Simulation summary

Formula, Space group, Functional, Remark, Result
lanthanum hafnium arsenide (La4HfAs5), I4, r2SCAN+rVV10, -, field gradient Vzz (La) 4.21 ×10²¹ V/m²; field gradient's asymmetry (La) 0.26; quadrupole coupling size (La) 21.0 MHz; highest NQR line (La) 4.46 MHz; field gradient Vzz (Hf) 20.1 ×10²¹ V/m²; field gradient's asymmetry (Hf) 0.00
Sr2Mg2SiGa, P2_1/m, PET-OMAD-S (machine-learned potential), without LO-TO splitting, top optical phonon 261 cm-1
tantalum niobium gallium boride (TaNbGaB), P-3m1, DFT (r2SCAN), -, volume 15.0 Å³/atom
bismuth manganese oxide (BiMnO4), Cmcm, r2SCAN+U shifted to the HSE06 gap, -, calculated onset above band gap 0.19 eV; direct absorption at 589 nm 0.00 per μm; efficiency of an ideal solar cell 0.5 μm thick by direct absorption 11.6 %